CaZn2 in #74; r²SCAN; total spin moment 0.00 μB/formula unit
Rb2CuP in #63; r2SCAN+rVV10; total spin moment 0.00 μB/formula unit
Ca2SnS4 in #43; r2SCAN+rVV10; total spin moment 0.00 μB/formula unit
TlBi4O4Cl7 in #9; HSE06+D3; total spin moment 0.00 μB/formula unit
LaGd2Pt2 in #148; r²SCAN; total spin moment 0.00 μB/formula unit
Ti2VB3H3 in P-3m1; PBE; total spin moment 0.00 μB/formula unit
hexagonal Rb3Sb in #194; r²SCAN; total spin moment 0.00 μB/formula unit
Be2GaAlO5 in #5; r²SCAN; total spin moment 0.00 μB/formula unit
CuRu3 in #221; BLYP (remark: another spin order may be lower); total spin moment 1.53 μB/formula unit
Cs2KBi in P63/mmc; r2SCAN+rVV10; total spin moment 0.00 μB/formula unit
ZnBeSi2N4 in #82; r²SCAN; total spin moment 0.00 μB/formula unit
tetragonal KO2 in #139; r2SCAN+D3; total spin moment 1.00 μB/formula unit